Computed values

| Crystal | Symmetry | System | Theory | Remark | Result |
|---|---|---|---|---|---|
| K3AuI | P21/m | - | r2SCAN+rVV10 | - | formation enthalpy -0.73 eV per atom |
| TaNb3W4 | Pmmm | - | DFT-r2SCAN | metallic, and in good metals electrons carry most of the heat | K/G 3.27; longitudinal sound velocity 4.84 km/s; S-wave velocity VS 2.26 km/s; average speed of sound 2.54 km/s; Debye temperature 295 K; glass limit of κ_lat 0.79 W/(m K) |
| Ba2ZrTiS6 | R-3m | - | r2SCAN+SOC | The undoped crystal's own electrons and holes change the coefficient by 10 μV/K or more up to 10¹⁸ per cm³ at 300 K, up to 10¹⁹ at 600 K and up to 10²⁰ at 900 K, and the second set's often at heavier doping and lower temperature too. Those values, of which some even have their sign reversed, hang on the gap, and on giving electrons and holes the same relaxation time. r2SCAN usually makes a gap too narrow. HSE06 gives these bands a gap of 0.64 eV | relaxation-time-normalized electrical conductivity of the undoped crystal parallel to the a axis at 300 K 0.041 ×10¹⁸ per Ω m s; relaxation-time-normalized electrical conductivity of the undoped crystal parallel to the a axis at 600 K 0.54 ×10¹⁸ per Ω m s; relaxation-time-normalized electrical conductivity of the undoped crystal parallel to the a axis at 900 K 1.7 ×10¹⁸ per Ω m s; intrinsic σ/τ along c at 300 K 0.038 ×10¹⁸ per Ω m s; intrinsic σ/τ along c at 600 K 0.56 ×10¹⁸ per Ω m s; intrinsic σ/τ along c at 900 K 1.8 ×10¹⁸ per Ω m s |
| calcite-type VBO3 | R-3c | at 300 K | r2SCAN+U | - | lattice thermal conductivity along the a axis 33 W/(m K); phonon thermal conductivity along b 33 W/(m K); lattice thermal conductivity along the c axis 31 W/(m K) |
| RbEu(SO4)2 | C2/c | - | DFT-r2SCAN | - | root-mean-square displacement of Rb along one axis at 0 K 0.055 Å; root-mean-square displacement of Eu along one axis at 0 K 0.036 Å; root-mean-square displacement of S along one axis at 0 K 0.044 Å; root-mean-square displacement of O along one axis at 0 K 0.063 Å |
| SrHg2Br6 | C2/m | - | r2SCAN+rVV10 | - | E_hull 62 meV/atom; cohesion energy 2.48 eV per atom; density 5.50 g cm⁻³; SOC-corrected formation energy -1.104 eV per atom |
| Nb5WC3 | P3m1 | vanadium dopant on a W site, 1 in 4 | r2SCAN+rVV10 | - | substitutional energy -0.60 eV |
| C14H16Ag2F6N6O8S2 | C2/m | - | r2SCAN+rVV10 | - | effective mass of electrons 4.40 m₀ |
| Pd3Ag4Au4 | Immm | - | DFT-r2SCAN | - | bare Drude plasma energy 6.54 eV; smallest principal Drude plasma energy ħω_p 6.14 eV; plasmonic quality factor −ε1/ε2 at 633 nm 0.63; opaque-surface solar absorptance α_sol 32 %; luminous transmittance T_lum for a 10 nm thin film 34 %; spectral width of the indefinite-permittivity range 0.00 eV |
| Zn2P2Se6 | C2/m | - | r2SCAN+rVV10 | - | volume 23.0 Å³ per atom |
| Sr2Zn3 | Cmce | - | DFT-r2SCAN | - | bare Drude plasma energy 3.47 eV; smallest principal Drude plasma energy ħω_p 2.60 eV; position of the lowest plasmon resonance 9.99 eV; plasmonic quality factor −ε1/ε2 at 633 nm 1.0; opaque-surface solar absorptance α_sol 32 %; luminous transmittance T_lum for a 10 nm thin film 40 % |
| Zn3Ga2O6 (11-23) | R3m | - | DFT-r2SCAN | - | surface energy 1.24 J m-2 |
| RbBaNiIrO6 | R-3m | - | DFT-r2SCAN | the magnetic order is undecided | maximum local magnetic moment 1.78 Bohr magnetons; volume magnetization μ0M 0.34 T; lowest energy among non-FM spin configurations, referenced to FM 0.0 meV per magnetic atom |
| Mn2Pt5Ge | Pbam | - | DFT-r2SCAN | - | Ge 4p orbital occupancy per atom 2.9; band center ε_4p − EF of occupied Ge states -5.21 eV |
| LaSc2Cu4Al | R-3m | - | DFT-r2SCAN | - | Im ε_inter at ħω = 3 eV 9.7; Im ε_inter at ħω = 5 eV 7.3 |
| MgTaRu2 | Fm-3m | - | DFT-r2SCAN | - | plasma frequency 5.02 eV; rms band velocity at the Fermi level 4.57 ×10⁵ m/s; product of electrical resistivity ρ and carrier mean free path λ 9.36 ×10⁻¹⁶ Ω m² |